crystal; space group; functional; result
HfZrSi2O8; I-4m2, tetragonal; PBEsol; "unit-cell volume 260.1 Å³; number of formula units Z 2"
Cd4Zn2SeS3Te2; C2; r2SCAN; unit-cell volume (Z = 2) 641.9 Å³